First-principles data

Task: estimate the r²SCAN result for CaAgTi(PO4)3 (R3c).
Answer: mean Bader basin volume (Ag) 12.6 Å³, mean Bader basin volume (Ca) 13.2 Å³, mean Bader basin volume (Ti) 7.1 Å³, mean Bader basin volume (P) 2.9 Å³ and mean Bader basin volume (O) 16.0 Å³

Task: estimate the r²SCAN result for Y2MoCrC3 (Cm).
Answer: mean Bader basin volume (Y) 14.7 Å³, mean Bader basin volume (Mo) 16.7 Å³, mean Bader basin volume (Cr) 10.9 Å³ and mean Bader basin volume (C) 14.3 Å³